DFT results

With PBEsol, harmonic, at constant volume, we obtain for Na3VO4·3H2O (space group R3) a PBEsol harmonic phonon heat capacity CV at 298 K of 250 J/(mol K).
Calculations on Y3InBr3 (space group Pm-3m) (element: Y) with PBEsol, harmonic, at constant volume yield a PBEsol harmonic phonon heat capacity CV at 298 K of 169.4 J/(mol K).